Computed values

r²SCAN run on RuScBa2O6 [No. 225] finished: energy required to liberate one O2 molecule = 5.37 eV per molecule, mass loss as O2 in the first decomposition step = 7.7 %
r2SCAN+U run on MnRb3O4 [No. 11] finished: energy required to liberate one O2 molecule = 5.53 eV per molecule, mass loss as O2 in the first decomposition step = 4.3 %
r2SCAN+U run on Co4BaRa3O12 [No. 25] (remark: the crystal is unstable) finished: energy required to liberate one O2 molecule = 2.51 eV per molecule
r²SCAN run on Ba2MgOsO6 [Fm-3m] finished: energy required to liberate one O2 molecule = 5.07 eV per molecule, mass loss as O2 in the first decomposition step = 1.4 %